MoW<sub>4</sub> (space group Fmmm, No. 69); HSE06; unit cell volume: 315.0 Å³; number of formula units Z: 4
Cs<sub>2</sub>F<sub>6</sub>GaLi (space group P-3m1, No. 164); LDA; unit cell volume: 156.1 Å³; number of atoms in the cell: 10